Computed values

ordered Mg0.75Zn0.25O in No. 123 was studied in DFT-r2SCAN, where its Mg c-axis RMS displacement at 298 K equals 0.065 Å, its √⟨u_⊥c²⟩ of Mg at 298 K equals 0.065 Å, its Zn c-axis RMS displacement at 298 K equals 0.068 Å, its √⟨u_⊥c²⟩ of Zn at 298 K equals 0.067 Å, its O c-axis RMS displacement at 298 K equals 0.065 Å and its √⟨u_⊥c²⟩ of O at 298 K equals 0.066 Å.